Computed values

InTi4C2 (R-3m) / r2SCAN / energy above hull: 43 meV/atom / cohesive energy: 5.93 eV/atom / states at Fermi level: 0.49 per eV per atom / unenhanced Sommerfeld coefficient: 8.19 mJ/(mol K²) / density: 5.50 g/cm³
Ga2TeS4 (I4/m) / r²SCAN+rVV10 / vibrational entropy (50 K): 24.5 J/(mol K) / vibrational entropy (100 K): 71.4 J/(mol K) / vibrational entropy (200 K): 153.3 J/(mol K) / vibrational entropy (298 K): 212.8 J/(mol K) / vibrational entropy (600 K): 328.3 J/(mol K) / vibrational entropy (1000 K): 415.8 J/(mol K)